Calculated properties

Crystal; Symmetry; Functional; Remark; Magnetization M [μB per atom]
Ti₄CuBi₂; I4/mcm; r2SCAN meta-GGA; -; 0.68
Sr₂YSnN₃; P6₃mc; r2SCAN meta-GGA; -; 0.00
Cs₃RbCd₂F₉; P3̄m1; r2SCAN meta-GGA; -; 0.07
KErO₂; R3̄m; PBEsol+SOC; -; 0.71
Li6MnS4; P42/nmc; r2SCAN meta-GGA; -; 0.00
CeIrAl; Pnma; r2SCAN meta-GGA; -; 0.00
Mg14FeVO16; P4/mmm; r2SCAN+U; -; 0.00
Cs₂RbFe(CN)₆; P2₁/c; r2SCAN meta-GGA; -; 0.06
neptunium monosulfide; Fm3̄m; PBEsol+SOC; -; 1.50
chromium gallium carbide; P6₃/mmc; r2SCAN+D3; in its own antiferromagnetic order; 0.00
TlPaVO₅; C2/c; r2SCAN meta-GGA; -; 0.12
PbPuV2O8; C2/m; r2SCAN+U; -; 0.33